Calculated properties

InSc4N5 [C2/m] / PBE / unit-cell volume (20 atoms): 236.8 Å³
ScIn3Al3N7 [Cm] / MACE-MPA-0 (machine-learned potential) / conventional cell volume: 369.7 Å³ / number of atoms in the cell: 28
DyBi2O4F [P4/mmm] / SevenNet-l3i5 (machine-learned potential) / unit cell volume: 128.1 Å³ / number of atoms in the cell: 8 / volume per atom: 16.02 Å³
AlLaPAs [P3m1] / LDA / unit cell volume: 110.0 Å³ / number of atoms in the cell: 4